Calculated properties

Task: estimate the PBEsol+DMFT result for PdSn (Pnma).
Answer: Sommerfeld coefficient 1.094 mJ/(mol K²)